| Compound | Symmetry | Theory | Result |
|---|---|---|---|
| WSnS3Se | P3m1, no. 156 | rev-vdW-DF2 | cell volume V 127.2 Å³; number of atoms in the cell 6; volume per atom 21.20 Å³ |
| Sr2Ca4La | P3m1 | PBEsol | cell volume V 296.5 Å³; number of atoms in the cell 7 |
| Ca3La3AlGa2Si3 | C2, no. 5 | r2SCAN | cell volume V (24 atoms) 631.4 Å³; volume per atom 26.31 Å³ |
| Cu2ZnSiSe2S2 | C2, no. 5 | r2SCAN | cell volume V 310.9 Å³; number of formula units Z 2 |
| Ba3PbBi4O12 | P1, no. 1 | r2SCAN | cell volume V 330.8 Å³; number of atoms in the cell 20 |
| PbBi2SnO6 | R32 | PET-OMAD-S (machine-learned potential) | cell volume V (hexagonal axes, 30 atoms) 497.0 Å³ |
| InGaSe3 | R3m, no. 160 | r²SCAN+rVV10 | cell volume V (hexagonal axes, 15 atoms) 381.9 Å³; volume per atom 25.46 Å³ |
| CaLaRhPt | Amm2, no. 38 | PET-OMat-S (machine-learned potential) | cell volume V (8 atoms) 189.6 Å³; volume per atom 23.70 Å³ |